Calculated properties

RbCu2SnF8 (P-1)
functional: DFT-r2SCAN
cell volume (Z = 1): 187.3 Å³

Mg3ZnF8 (Imm2)
functional: SevenNet-l3i5 (machine-learned potential)
cell volume: 553.8 Å³
number of formula units Z: 4

BiInO4 (P2/c)
functional: DFT-r2SCAN
cell volume: 156.7 Å³
number of atoms in the cell: 12

Mn3Co9Si (P63/mmc)
functional: DFT-PBE
cell volume (26 atoms): 298.7 Å³

Ga2SeS (P-6m2)
functional: PET-OMat-S+D3(BJ) (machine-learned potential)
cell volume: 184.3 Å³
number of formula units Z: 2
volume per atom: 23.04 Å³

YZrPd2 (Pmmn)
functional: DFT-r2SCAN
cell volume: 165.1 Å³
number of formula units Z: 2

CsGaSnS4 (P21/m)
functional: r2SCAN+rVV10
cell volume: 406.0 Å³
number of atoms in the cell: 14

PtPdNi2 (R-3m)
functional: DFT-PBEsol
cell volume (hexagonal axes, Z = 6): 309.0 Å³